First-principles data

Crystal, Space group, Functional, Result
monazite-type NdAsO4, -, r2SCAN shifted to the HSE06 gap, refractive index at 589 nm (along b) 1.85; refractive index at 589 nm (nearly perpendicular to the ab plane) 1.86; refractive index at 589 nm (at 6° from a) 1.91
Ag1 Ga1 O5 S1, C2/c, r2SCAN shifted to the HSE06 gap, refractive index at 589 nm (perpendicular to the bc plane) 1.78; refractive index at 589 nm (along c) 1.82; refractive index at 589 nm (along b) 1.82
CuTe2Cl, P21/c, r2SCAN+rVV10 shifted to the HSE06 gap, refractive index at 589 nm (along c) 3.24; refractive index at 589 nm (along b) 3.48; refractive index at 589 nm (perpendicular to the bc plane) 3.57
Mg2 Na3 O6 Os1, C2/m, r2SCAN shifted to the HSE06 gap, refractive index at 589 nm (perpendicular to the ab plane) 1.92; refractive index at 589 nm (along a) 2.04; refractive index at 589 nm (along b) 2.08
Ba1 Cd1 La1 Nb1 O6, P1, r2SCAN shifted to the HSE06 gap, refractive index at 589 nm (nearly perpendicular to the ac plane) 2.14; refractive index at 589 nm (at 20° from c) 2.16; refractive index at 589 nm (at 49° from a) 2.16
Ba1 O17 Si5 Y4, P21/m, r2SCAN shifted to the HSE06 gap, refractive index at 589 nm (along b) 1.71; refractive index at 589 nm (along c) 1.73; refractive index at 589 nm (perpendicular to the bc plane) 1.74
Rb1 Tb1 Te3 Zn1, Cmcm, r2SCAN+rVV10 shifted to the HSE06 gap, refractive index at 589 nm (along a) 3.01; refractive index at 589 nm (along b) 2.66; refractive index at 589 nm (along c) 2.90
B1 F1 Mg2 O3, R-3c, r2SCAN shifted to the HSE06 gap, refractive index at 589 nm (across c) 1.41; refractive index at 589 nm (along c) 1.36
Cu2 F4 Li1, P21/m, r2SCAN shifted to the HSE06 gap, refractive index at 589 nm (at 34° from c) 0.06; refractive index at 589 nm (along b) 1.33; refractive index at 589 nm (at 39° from a) 1.61
Ca5 P4, Cmce, r2SCAN shifted to the HSE06 gap, refractive index at 589 nm (along a) 3.16; refractive index at 589 nm (along b) 3.11; refractive index at 589 nm (along c) 3.22
Al1 Br6 Na3, Cmc21, r2SCAN+rVV10 shifted to the HSE06 gap, refractive index at 589 nm (along a) 1.72; refractive index at 589 nm (along b) 1.72; refractive index at 589 nm (along c) 1.73
Cr1 Fe2 O12 P3, R-3c, r2SCAN+U shifted to the HSE06 gap, refractive index at 589 nm (across c) 1.87; refractive index at 589 nm (along c) 1.89
I6 K2 O18 Ti1, R-3, r2SCAN shifted to the HSE06 gap, refractive index at 589 nm (across c) 2.09; refractive index at 589 nm (along c) 2.13
MnTaV2O8, Cmmm, r2SCAN+U shifted to the HSE06 gap, refractive index at 589 nm (along a) 3.27; refractive index at 589 nm (along b) 3.10; refractive index at 589 nm (along c) 2.77
C10H12BrNO3S, P21, r2SCAN+rVV10 shifted to the HSE06 gap, refractive index at 589 nm (along b) 1.64; refractive index at 589 nm (at 29° from a) 1.73; refractive index at 589 nm (at 25° from c) 1.87
MgTiNi2Bi2, I-42d, r2SCAN shifted to the HSE06 gap + SOC, refractive index at 589 nm (across c) 4.07; refractive index at 589 nm (along c) 4.24